Calculated properties

Crystal & Symmetry & Theory & Unit cell volume [Å³] & Number of formula units Z \\
\hline
Al$_{3}$InSi$_{2}$S$_{2}$ & C2 & DFT (PBEsol) & 363.3 & 2 \\